1. Zn2OS (space group I-42d), V on Zn's site, in the growth that favours it most: r2SCAN with HSE06 band edges formation energy (charge 0, Fermi level at VBM) 1.96 eV
2. rhombohedral Ca1 Ga2 Zn1 (space group R-3m): AM05 enthalpy of formation -0.3 eV per atom
3. monoclinic C8H12N6O7 (space group P21): r2SCAN+rVV10 energy offset between the first and second valence bands 0.00 eV
4. monoclinic Cd3 Cl1 I2 P1 (space group Pm): r2SCAN+rVV10 enthalpy of formation -0.6 eV per atom
5. orthorhombic Al2 Fe1 Pu1 (space group Cmcm): r2SCAN meta-GGA net magnetization 1.0 μB per atom
6. orthorhombic boron nitride (space group Fmm2): r2SCAN and r2SCAN+rVV10 (remark: signs depend on the cell's orientation) electronic part of the linear electro-optic coefficient r33 -2.90 pm/V, electronic part of the linear electro-optic coefficient r13 2.89 pm/V, electronic part of the linear electro-optic coefficient r51 2.87 pm/V, electronic part of the linear electro-optic coefficient r23 1.02 pm/V, electronic part of the linear electro-optic coefficient r42 0.59 pm/V
7. LaCuO3 (space group Ama2): r2SCAN meta-GGA second-order elastic constant C44 59.5 GPa, second-order elastic constant C55 36.9 GPa, second-order elastic constant C66 58.1 GPa
8. rhombohedral O8 Se2 Sr1 Tl2 (space group R-3m), hole transport: r2SCAN + spin-orbit coupling peak thermoelectric power factor per relaxation time at room temperature 25 ×10¹⁰ W/(m K² s), peak thermoelectric power factor per relaxation time at 600 K 33 ×10¹⁰ W/(m K² s), peak thermoelectric power factor per relaxation time at 900 K 33 ×10¹⁰ W/(m K² s)